First-principles data

compound, symmetry, system, method, drift mobility at 300 K [cm²/(V s)], weighted mobility at 300 K [cm²/(V s)], diffusion coefficient at 300 K [cm²/s], momentum relaxation time at 300 K [fs], acoustic branches share of resistance to nearest 5 percent, conductivity mass at 300 K [m_e]
tungstenite (tungsten disulfide), "P6₃/mmc, #194", conduction-band electrons, PBEsol on HSE06 bands with spin–orbit coupling, 200, 470, 5.2, 63, 25, 0.56